Computed values

Ba2C2I (P-1); r2SCAN+rVV10; E_hull 0.0 meV/atom; cohesive energy per atom 5.05 eV atom⁻¹; DOS(E_F) 0.30 per eV per atom; band-structure Sommerfeld coefficient γ_band 3.55 mJ/(mol K²); density 4.69 g/cm3; formation energy E_f calculated with spin–orbit coupling (SOC) -0.782 eV atom⁻¹
ordered TiTa1.5Nb0.5 (P21/m); r2SCAN meta-GGA; E_hull 62 meV/atom; cohesive energy per atom 6.55 eV atom⁻¹; DOS(E_F) 1.39 per eV per atom; band-structure Sommerfeld coefficient γ_band 9.81 mJ/(mol K²); density 11.36 g/cm3; formation energy E_f calculated with spin–orbit coupling (SOC) 0.053 eV atom⁻¹
TiIr2Cu (P4/mmm); r2SCAN meta-GGA; E_hull 76 meV/atom; cohesive energy per atom 6.27 eV atom⁻¹; DOS(E_F) 0.76 per eV per atom; band-structure Sommerfeld coefficient γ_band 7.20 mJ/(mol K²); density 15.03 g/cm3; formation energy E_f calculated with spin–orbit coupling (SOC) -0.562 eV atom⁻¹
Mg3Ni4Ga (I4/mmm); r2SCAN meta-GGA; E_hull 80 meV/atom; cohesive energy per atom 3.52 eV atom⁻¹; DOS(E_F) 0.45 per eV per atom; band-structure Sommerfeld coefficient γ_band 8.48 mJ/(mol K²); density 5.96 g/cm3
Zr3Al (Pmmn); r2SCAN meta-GGA; E_hull 39 meV/atom; cohesive energy per atom 5.44 eV atom⁻¹; DOS(E_F) 0.78 per eV per atom; band-structure Sommerfeld coefficient γ_band 7.32 mJ/(mol K²); density 5.88 g/cm3; vs measured: Zr3Al (Pm-3m): density 5.971 g/cm³ (X-ray density)
Ta3GeC2 (P63/mmc); r2SCAN meta-GGA; E_hull 43 meV/atom; cohesive energy per atom 7.72 eV atom⁻¹; DOS(E_F) 0.36 per eV per atom; band-structure Sommerfeld coefficient γ_band 5.04 mJ/(mol K²); density 13.54 g/cm3; formation energy E_f calculated with spin–orbit coupling (SOC) -0.550 eV atom⁻¹
Mg3Au2Al7 (R-3m); r2SCAN meta-GGA; E_hull 131 meV/atom; cohesive energy per atom 3.23 eV atom⁻¹; DOS(E_F) 0.30 per eV per atom; band-structure Sommerfeld coefficient γ_band 8.5 mJ/(mol K²); density 4.98 g/cm3; formation energy E_f calculated with spin–orbit coupling (SOC) -0.151 eV atom⁻¹
ScNiAs2 (P4/nmm); r2SCAN meta-GGA; E_hull 110 meV/atom; cohesive energy per atom 4.44 eV atom⁻¹; DOS(E_F) 0.80 per eV per atom; band-structure Sommerfeld coefficient γ_band 7.52 mJ/(mol K²); density 6.42 g/cm3
NiAu3 (P4/mmm); r2SCAN meta-GGA; E_hull 54 meV/atom; cohesive energy per atom 3.68 eV atom⁻¹; DOS(E_F) 0.20 per eV per atom; band-structure Sommerfeld coefficient γ_band 1.88 mJ/(mol K²); density 17.16 g/cm3; formation energy E_f calculated with spin–orbit coupling (SOC) 0.043 eV atom⁻¹
K3Cu2VCl9 (P-3m1); r2SCAN+U; E_hull 30 meV/atom; DOS(E_F) 0.16 per eV per atom; band-structure Sommerfeld coefficient γ_band 5.9 mJ/(mol K²); density 2.92 g/cm3
TiRh2Pd (P4/mmm); r2SCAN meta-GGA; E_hull 39 meV/atom; cohesive energy per atom 5.54 eV atom⁻¹; DOS(E_F) 0.73 per eV per atom; band-structure Sommerfeld coefficient γ_band 6.92 mJ/(mol K²); density 10.55 g/cm3
BaAuZn2Ga (Imm2); r2SCAN meta-GGA; E_hull 81 meV/atom; cohesive energy per atom 2.67 eV atom⁻¹; DOS(E_F) 0.43 per eV per atom; band-structure Sommerfeld coefficient γ_band 5.10 mJ/(mol K²); density 7.92 g/cm3; formation energy E_f calculated with spin–orbit coupling (SOC) -0.424 eV atom⁻¹
LaY2Mg6 (P6/mmm); r2SCAN meta-GGA; E_hull 41 meV/atom; cohesive energy per atom 2.58 eV atom⁻¹; DOS(E_F) 0.78 per eV per atom; band-structure Sommerfeld coefficient γ_band 16.56 mJ/(mol K²); density 3.15 g/cm3
YMgAl (P-62m); r2SCAN meta-GGA; E_hull 0.0 meV/atom; cohesive energy per atom 3.51 eV atom⁻¹; DOS(E_F) 0.16 per eV per atom; band-structure Sommerfeld coefficient γ_band 1.11 mJ/(mol K²); density 3.27 g/cm3
Nb3Mo3Al2 (R32); r2SCAN meta-GGA; E_hull 30 meV/atom; cohesive energy per atom 5.68 eV atom⁻¹; DOS(E_F) 0.94 per eV per atom; band-structure Sommerfeld coefficient γ_band 17.76 mJ/(mol K²); density 7.94 g/cm3
EuCu(SeO3)2 (C2/c); r2SCAN+U; E_hull 1 meV/atom; DOS(E_F) 0.67 per eV per atom; band-structure Sommerfeld coefficient γ_band 15.8 mJ/(mol K²); density 5.26 g/cm3
Tl2Mn2InS6 (C2/m); r2SCAN meta-GGA; E_hull 34 meV/atom; cohesive energy per atom 3.50 eV atom⁻¹; DOS(E_F) 0.34 per eV per atom; band-structure Sommerfeld coefficient γ_band 8.8 mJ/(mol K²); density 5.41 g/cm3; formation energy E_f calculated with spin–orbit coupling (SOC) -0.680 eV atom⁻¹
FeRu4Ga3 (I4/mmm); r2SCAN meta-GGA; E_hull 0.0 meV/atom; cohesive energy per atom 5.08 eV atom⁻¹; DOS(E_F) 0.70 per eV per atom; band-structure Sommerfeld coefficient γ_band 13.20 mJ/(mol K²); density 10.44 g/cm3
ScV5Si5 (C2/m); r2SCAN meta-GGA; E_hull 20 meV/atom; cohesive energy per atom 5.25 eV atom⁻¹; DOS(E_F) 0.53 per eV per atom; band-structure Sommerfeld coefficient γ_band 13.8 mJ/(mol K²); density 4.88 g/cm3
AgMnOTe (P4/nmm); r2SCAN meta-GGA; E_hull 81 meV/atom; cohesive energy per atom 3.75 eV atom⁻¹; DOS(E_F) 0.22 per eV per atom; band-structure Sommerfeld coefficient γ_band 2.08 mJ/(mol K²); density 6.40 g/cm3; formation energy E_f calculated with spin–orbit coupling (SOC) -0.940 eV atom⁻¹
Pd14CuAl (Amm2); r2SCAN meta-GGA; E_hull 32 meV/atom; cohesive energy per atom 4.21 eV atom⁻¹; DOS(E_F) 1.10 per eV per atom; band-structure Sommerfeld coefficient γ_band 41.6 mJ/(mol K²); density 11.18 g/cm3
Hf3NiAl2N (Fd-3m); r2SCAN meta-GGA; E_hull 0.0 meV/atom; cohesive energy per atom 6.14 eV atom⁻¹; DOS(E_F) 0.23 per eV per atom; band-structure Sommerfeld coefficient γ_band 3.78 mJ/(mol K²); density 10.51 g/cm3; formation energy E_f calculated with spin–orbit coupling (SOC) -1.037 eV atom⁻¹
Lu2CTe (P63/mmc); r2SCAN meta-GGA; E_hull 0.0 meV/atom; cohesive energy per atom 5.70 eV atom⁻¹; DOS(E_F) 0.12 per eV per atom; band-structure Sommerfeld coefficient γ_band 1.12 mJ/(mol K²); density 9.88 g/cm3; formation energy E_f calculated with spin–orbit coupling (SOC) -1.055 eV atom⁻¹
Nb3Mo5 (Im-3m); r2SCAN meta-GGA; E_hull 10 meV/atom; cohesive energy per atom 6.04 eV atom⁻¹; DOS(E_F) 0.48 per eV per atom; band-structure Sommerfeld coefficient γ_band 9.12 mJ/(mol K²); density 9.61 g/cm3